Simulation summary

Task: estimate the r2SCAN+rVV10 result for BiInTeS2 (P21/m).
Answer: Pugh ratio (K/G) 1.63, longitudinal sound velocity v_L 3.04 km s⁻¹, shear wave velocity 1.77 km s⁻¹, Debye velocity 1.96 km s⁻¹, Debye temp. 192 K and amorphous limit of the lattice thermal conductivity 0.39 W/mK